- Pd2CuIn3 [P4/mmm]: r²SCAN Im ε_inter at ħω = 0.5 eV 83, Im ε_inter at ħω = 0.75 eV 55, Im ε_inter at ħω = 1 eV 28, Im ε_inter at ħω = 1.25 eV 19, Im ε_inter at ħω = 1.5 eV 15, Im ε_inter at ħω = 2 eV 15
- Li2FeSnO4 [C2/c]: r²SCAN+U E_above_hull 35 meV per atom, mass density 5.13 g/cm^3, heat of formation with spin-orbit effects included -1.925 eV atom⁻¹
- Ba5SrIn3 [P6_3/mcm]: r²SCAN CIELAB lightness L* 73, redness (a*) 6, b* (CIELAB color) 4, colour coordinate C* (CIELAB) 7
- Ni3Zn2B [C2/m]: r²SCAN orbital-resolved DOS at E_F for Ni 3d (eV⁻¹ per Ni atom) 0.52, orbital-resolved DOS at E_F for Zn 3d (eV⁻¹ per Zn atom) 0.009, orbital-resolved DOS at E_F for B 2p (eV⁻¹ per B atom) 0.25
- NbMnPt6 [P4/mmm]: r²SCAN V_zz(Nb) -0.14 ×10²¹ V/m², EFG asymmetry parameter η at the Nb site 0.00, absolute value of eQV_zz/h at the niobium nucleus 1.06 MHz, highest NQR transition frequency for Nb 0.176 MHz, V_zz(Mn) 0.99 ×10²¹ V/m², EFG asymmetry parameter η at the Mn site 0.00
- InCrF5 [Immm]: r²SCAN+U m_e*[100] 0.70 m0, electron effective mass along b 0.75 m0, electron effective mass m_e* along the c direction 1.3 m0
- U3O8 [P-62m], no spin: r²SCAN+U enthalpy of formation -3.23 eV atom⁻¹; vs observed: U3O8 (Amm2): formation enthalpy = -3600 kJ/mol (298 K)
- VBO4 [P-1]: r²SCAN calculated electronic band gap 2.97 eV
- Ti2NbAl5 [Pmmm]: PET-OMAD-S (machine-learned potential) volume per atom 15.8 A^3/atom
- L21 Ru2VGe: RPBE volume per atom 13.9 A^3/atom
- Ag2InGaO4 [C2/m], temperature: 300: HSE06 largest principal value of the lattice thermal conductivity tensor at room temperature (HSE06, phonon BTE) 21.57 W m⁻¹ K⁻¹, isotopically pure mean κ_L at room temperature (HSE06, BTE) 13.99 W m⁻¹ K⁻¹, HSE06-BTE ratio of four-phonon to total scattering for heat-conducting modes at room temperature 15.0 %, Λ_50 at room temperature (phonon BTE, HSE06) 105.4 nm, 300 K lattice thermal conductivity (LTC) along a from the Peierls–Boltzmann equation using HSE06 20.87 W m⁻¹ K⁻¹, HSE06-BTE κ_l ∥ b at room temperature 9.68 W m⁻¹ K⁻¹
- ordered Ge0.125Si0.875C [Pmm2], carriers: both: PBEsol, with HSE06's band energies hole mobility along the highest-mobility axis (full matrix elements) 790 cm2/V·s, hole mobility weighted by the density-of-states effective mass to the power 3/2 460 cm2/V·s, hole transport relaxation time τ_h 110 fs, p-type Seebeck coefficient magnitude predicted by that model for 10¹⁸ carriers/cm³ 430 μV K⁻¹, relative contribution of acoustic modes to the resistivity of holes, to the nearest 5% 10 %, hole density-of-states effective mass (HSE06 bands) 1.19 m0
- KUO2(NO3)3 [C2/c]: r²SCAN bulk modulus 14 GPa
- LaSc2Pd4Al [R-3m]: r²SCAN Im ε_inter at ħω = 0.5 eV 73, Im ε_inter at ħω = 0.75 eV 61, Im ε_inter at ħω = 1 eV 54, Im ε_inter at ħω = 1.25 eV 37, Im ε_inter at ħω = 1.5 eV 25, Im ε_inter at ħω = 2 eV 9.3
- LiAgIn2Se4 [Ama2]: SevenNet-0 (machine-learned potential) enthalpy of formation -0.62 eV atom⁻¹
- Cs2La2HfSe6 [C2/m]: r²SCAN+rVV10 Se 4p PDOS per atom integrated over occupied states 4.8, selenium 4p band centre (filled states only, valence band top at zero) -1.40 eV
- PdCu6Zn2 [C2/m]: r²SCAN Im ε_inter at ħω = 3 eV 6.7, Im ε_inter at ħω = 5 eV 6.7
- Mg2PdPt [P4/mmm]: r²SCAN bulk modulus 120 GPa
- CaCuSb2 [P4/nmm]: PET-OMat-S (machine-learned potential) volume per atom 24.0 A^3/atom
- LaPdAgSi2 [I-4m2]: r²SCAN enthalpy of formation -0.71 eV atom⁻¹
- HfZr2 (11-22) surface [P6/mmm]: r²SCAN work function Φ 3.70 eV
- Ba2Cu(BO3)2 (31-1) surface [C2/m], outermost layer O, subsurface B: r²SCAN outward shift δz of outer O atoms with respect to mid-slab -0.23 angstrom
- Ca3Ta3MoN8 [R-3m]: r²SCAN Bader volume averaged over Ca sites 11.5 Å³, Bader volume averaged over Ta sites 10.1 Å³, Bader volume averaged over Mo sites 11.2 Å³, Bader volume averaged over N sites 14.0 Å³
- Fr2MoCuI6 [Fm-3m], at 0.5 GPa: BEEF-vdW (remark: not the ground state) volume per atom 39.6 A^3/atom